According to DFT-PBEsol, orthorhombic TaNbMo2 (space group #47) has a unit cell volume of 65.21 Å³ and a number of formula units Z of 1. At the DFT-r2SCAN level, hexagonal Hf5Al3C (space group #193) shows a cell volume V of 324.4 Å³, a number of formula units Z of 2 and a volume per atom of 18.02 Å³. According to PET-OMAD-S (machine-learned potential), cubic MoAl (space group #227) has a volume of the unit cell (16 atoms) of 236.4 Å³. According to PBE+U, monoclinic Li2CoOF3 (space group #12) has a volume of the unit cell (28 atoms) of 292.3 Å³.